Within PBEsol, ScTiB4 (space group Pmma) is found to have a ΔEf of -1.00 eV atom⁻¹.

MnCoO4 (space group C2/c, monoclinic) was studied in r²SCAN+U shifted to the HSE06 gap, where its index of refraction at 589 nm for light polarized 65° from the c-axis equals 2.82, its refractive index for 589 nm light polarised parallel to the b-axis equals 2.91 and its refractive index at 589 nm in a direction 21° from the a axis equals 2.96.

In9ScY2 (space group P4/mmm, tetragonal) was studied in r2SCAN, where its compression modulus equals 62 GPa.

Within PET-OMat-S (machine-learned potential), NiMg3 (space group Pm-3m) (remark: without LO-TO splitting) is found to have an ω_max(Γ) of 331 1/cm.

Within r2SCAN, CaRa3F8 (space group I4/mmm, tetragonal) is found to have an ab-plane hole mass of 4.9 m0 and a mh* (∥ c) of 3.5 m0.

Sn3CeO8 (space group Pm-3m, cubic) was studied in HSE06, where its calculated bandgap energy equals 1.96 eV.

Within r2SCAN, Fe_{Si} (site 1 of 2) in keatite (SiO2) (space group P4_32_12, tetragonal) (site fraction 1/12) is found to have a doped-site bond distance d_avg, averaged over the 4 nearest neighbours of 1.760 Å.

Pb3Rh5 (space group Cmmm, orthorhombic) was studied in optB88-vdW, where its mean density of states in a window of roughly ±0.2 eV centred on EF equals 0.632 states/eV per atom.

Ge/Cd0.375Mg0.625S0.875Se0.125, strained to Ge (110) was studied in HSE06 + spin-orbit coupling (remark: this method failed a lab check: barrier for electrons), where its conduction band discontinuity ΔEc (positive if higher in Cd0.375Mg0.625S0.875Se0.125) equals 0.065 eV.

Pd2ZrAg (space group P6_3/mmc, hexagonal) was studied in optPBE-vdW, where its ΔEf equals -0.42 eV atom⁻¹.

GaInSr2O5 (space group Cmc2_1, orthorhombic) (T = 600 K) was studied in r2SCAN, where its ω at 50% κph accumulation equals 68 1/cm and its ω at 90% κph accumulation equals 198 1/cm.

Within HSE06, Chevrel-phase Mo6YbS8 is found to have a highest Mo on-site moment magnitude within atom-centered spheres of 0.17 μB.

Within r2SCAN, Al2ZrSc5 (space group Pbam, orthorhombic) is found to have a calculated bandgap energy of 0.00 eV.

AgCu3Se2 (space group C2/m) was studied in r2SCAN, where its mean density of states in a window of roughly ±0.4 eV centred on EF equals 0.112 states/eV per atom.

Within an independent-particle absorption spectrum (r²SCAN+rVV10, shifted to HSE06's gap), Ge7As7P24 (space group P-1, triclinic) (gap: HSE06, wavelength: 589, thickness: 500) is found to have a calculated optical absorption edge minus bandgap of 0.13 eV, an optical constant n at 589 nm of 3.94 and a birefringence at 589 nm of 0.479.

Within r²SCAN+rVV10, C14H10BrNS (space group P-1, triclinic) is found to have a zz component of the N electric-field-gradient tensor in its principal axis system of -7.81 ×10²¹ V/m², an asymmetry parameter η of the N EFG tensor of 0.04, a magnitude of the N quadrupole coupling constant of 3.86 MHz, a highest nuclear quadrupole resonance frequency of nitrogen of 2.93 MHz, a zz component of the S electric-field-gradient tensor in its principal axis system of 16.1 ×10²¹ V/m² and an asymmetry parameter η of the S EFG tensor of 0.74.

FeBa3NaO6 (space group R-3c, rhombohedral) was studied in r²SCAN+U, where its conduction-band effective mass equals 14.00 m0.

Ga12ZnAg3 (space group P4/mmm, tetragonal) was studied in r2SCAN, where its mean Bader charge on silver atoms equals -0.19 e, its mean Bader charge on zinc atoms equals 0.12 e and its mean Bader charge on gallium atoms equals 0.04 e.

Within HSE06, NbDyEu2O6 (space group I4/m, tetragonal) (remark: 4f levels left out) is found to have a calculated lowest direct bandgap of 1.83 eV.

BeLiBr3 (space group P2_1/m, monoclinic) was studied in r²SCAN+rVV10 shifted to the HSE06 gap, where its refractive index n for 589 nm light polarised almost normal to the a–b plane equals 1.82, its refractive index at 589 nm in a direction 4° from the a axis equals 1.84 and its refractive index for 589 nm light polarised parallel to the b-axis equals 1.85.

Within r2SCAN, CdK2O2 (space group Pbcn, orthorhombic) is found to have a compression modulus of 47 GPa.

Within r2SCAN, the (21-30) surface of w-BN (space group P63mc) (ending in BN over BN) is found to have a perpendicular relaxation of the outermost boron atoms away from the slab's central plane of -0.22 Å and a perpendicular relaxation of the outermost nitrogen atoms away from the slab's central plane of -0.04 Å.

Within optB88-vdW, AuCsSe2S(001) surface (space group C2/c, monoclinic) (t_film = 10.6 Å) (remark: doubtful: it includes the strain energy of another functional's geometry) is found to have a surface energy γ of 0.22 J/m².

H_{i} in GaLiK2F6 (space group Fm-3m, cubic) was studied in HSE06, where its (−1/+1) thermodynamic transition level above the valence band edge equals 6.52 eV and its (−1/+1) thermodynamic transition level below the conduction band edge equals 2.51 eV.